First-principles data

Formula & Symmetry & System & Method & Harmonic heat capacity at 298 K by PBEsol [J/(mol K)] \\
\hline
CaSn₃ & Pm3̄m & - & PBEsol, harmonic, at constant volume & 97.6 \\
zirconium monogermanide (ZrGe) & Fm3̄m & element: Ge & PBEsol, harmonic, at constant volume & 46.6 \\
GdPd6Ag & Fm-3m & - & PBEsol, harmonic, at constant volume & 192.8 \\
LaAu2Si2 & I4/mmm & element: Au & PBEsol, harmonic, at constant volume & 116.5 \\
UBN & Cmcm & - & PBEsol, harmonic, at constant volume & 51.6 \\
KAgBi₂S₄ & Cmc2₁ & - & PBEsol, harmonic, at constant volume & 190.4 \\
DyPdSb & P63mc & - & PBEsol, harmonic, at constant volume & 72.6 \\
LiIrBeAl & F4̄3m & element: Be & PBEsol, harmonic, at constant volume & 82.8 \\
PdAu₄ & I4/m & element: Au & PBEsol, harmonic, at constant volume & 122.0 \\
Hf₂ZrTiH₄ & Cmmm & element: H & PBEsol, harmonic, at constant volume & 103.2 \\
Ba₂YInSe₅ & Cmc2₁ & - & PBEsol, harmonic, at constant volume & 217.8 \\
Ra2PdZrO6 & Fm-3m & - & PBEsol, harmonic, at constant volume & 205 \\